Simulation summary

Sc3CrC4 (Immm, orthorhombic); r2SCAN; bulk resistivity times mean free path along the axis where the product is largest: 136 ×10⁻¹⁶ Ω m²
BaIr2Ge2 (P21/c, monoclinic); r2SCAN; bulk resistivity times mean free path along the axis where the product is largest: 70.9 ×10⁻¹⁶ Ω m²
Pt2Ag3Au3 (Immm, orthorhombic); r2SCAN; bulk resistivity times mean free path along the axis where the product is largest: 12.0 ×10⁻¹⁶ Ω m²
SrNiSn3 (Pmn21); r2SCAN; bulk resistivity times mean free path along the axis where the product is largest: 38.3 ×10⁻¹⁶ Ω m²